Calculated properties

When the gold copper germanide Au₅Cu₄Ge [#123] is calculated with r2SCAN meta-GGA, the volume of the conventional unit cell is 152.4 Å³ and the number of atoms in the cell is 10.